{"compound": "Ni17O24", "space_group": "P2/m", "method": "r2SCAN+U", "magnetization M [μB per atom]": 0.0}
{"compound": "Tl₃Y₂CrSe₆", "space_group": "C2/m", "method": "r2SCAN+rVV10", "magnetization M [μB per atom]": 0.0}
{"compound": "gahnite (ZnAl₂O₄)", "method": "HSE06", "magnetization M [μB per atom]": 0.0}
{"compound": "Ni₅Pt₆", "space_group": "R3̄m", "method": "r2SCAN", "remark": "the magnetic order is undecided", "magnetization M [μB per atom]": 0.0}
{"compound": "ScIrFeB2", "space_group": "I-4m2", "method": "PBEsol", "magnetization M [μB per atom]": 0.2}
{"compound": "La₃Ni₄Ga₄", "space_group": "I4̄3m", "method": "r2SCAN", "magnetization M [μB per atom]": 0.1}
{"compound": "BaSr₂O", "space_group": "Fd3̄m", "method": "r2SCAN", "magnetization M [μB per atom]": 0.0}
{"compound": "NaAl(CN₂)₂", "space_group": "Pnnm", "method": "B3LYP", "magnetization M [μB per atom]": 0.0}